Calculated properties

r2SCAN predicts that the potassium sodium lead fluoride K2NaPbF8 in No. 10 has a net spin moment μS from a spin-orbit calculation of 1.00 μB per formula unit. PBEsol+DMFT at 600 K predicts that the manganese thorium nitride MnTh2N4 in No. 139 (double counting: following, bands: pbesol, kelvin: 600) has a percentage of magnetic-ion-derived states at the poorer edge of the DMFT gap Eg, reported as 0 if Eg is zero or set by a wide band of 0.00 %. HSE06+D3 gives a neutral S vacancy in lithium lead sulfide Li2Pb2S3 in No. 166 (under sulfur-rich conditions) a formation energy of 2.54 eV. r2SCAN gives Ti4ON in I41md a density of states at the Fermi level of 0.44 per eV per atom. r²SCAN+rVV10 gives the rhodium zirconium telluride RhZr2Te4 in No. 12 a number of electrons in occupied 4d states per Rh atom of 8.4, a barycentre of the filled part of the Rh 4d band referenced to the Fermi energy of -2.65 eV, a number of electrons in occupied 4d states per Zr atom of 3.1, a barycentre of the filled part of the Zr 4d band referenced to the Fermi energy of -2.74 eV, a number of electrons in occupied 5s states per Te atom of 1.7 and a barycentre of the filled part of the Te 5s band referenced to the Fermi energy of -11.96 eV. revTPSS gives the yttrium scandium indium nitride YSc2InN4 in No. 65 a mh* (harmonic average over directions) of 0.431 m_e. r2SCAN gives the neodymium gold germanide NdAuGe in No. 186 an unscreened plasma energy of the conduction electrons of 2.07 eV, a smallest principal value of unscreened ħω_p of 1.46 eV, a lowest bulk plasmon energy of 13.08 eV, a plasmonic figure of merit −ε′/ε″ at 633 nm of 0.31, a solar absorptance of an opaque sample of 45 % and a luminous transmittance T_lum for a 10 nm thin film of 27 %. an optimally tuned hybrid with spin-orbit coupling predicts that B5 Ba1 K1 O9 in No. 14 (r2SCAN-optimized structure) has a calculated Eg of 8.81 eV. PBEsol predicts that Sc4TiO8 in C2/m (+1.5% biaxial strain in the (010) plane) has a calculated Eg of 2.80 eV. r2SCAN gives ScZrBi in P4/nmm a single-crystal elastic constant C33 of 156.2 GPa, a single-crystal elastic constant C44 of 29.29 GPa and a Poisson's ratio (Voigt–Reuss–Hill average) of 0.321. r²SCAN+U predicts that the thallium cerium indium bromide TlCeIn2Br6 in No. 146 has a net spin moment of 0.10 μB per atom. r2SCAN predicts that the Sc-Mg-Au-Al compound ScMg2Au4Al in No. 166 has a dNN(Au–Al) of 2.72 Å, a dNN(Mg–Au) of 2.78 Å and a dNN(Sc–Au) of 2.88 Å.